TbPt₂Cu₃ in P6/mmm, hexagonal, (101̄0) face by r2SCAN -> E_surf 1.69 J/m^2
Sc₆Ta₂C₇ in Fm3̄m, cubic, (100) face by r2SCAN -> E_surf 1.46 J/m^2
Cs₂Ag₃ in Immm, orthorhombic, (100) face by PBEsol -> E_surf 0.24 J/m^2
GeSeS₂ in P2₁2₁2₁, orthorhombic, (110) face by r2SCAN -> E_surf 0.28 J/m^2
FeS₂ in I4̄2d, tetragonal, (100) face by r2SCAN+rVV10 -> E_surf 0.17 J/m^2
TaNb2B2 in P4/mbm, (310) surface by r2SCAN -> E_surf 3.51 J/m^2
L21 ScPd₂Al, (111) face by r2SCAN -> E_surf 1.59 J/m^2
LaRhSiN in P4/nmm, tetragonal, (100) face, 5.9 Å film by HSE06 (remark: doubtful: it includes the strain energy of another functional's geometry) -> E_surf 1.72 J/m^2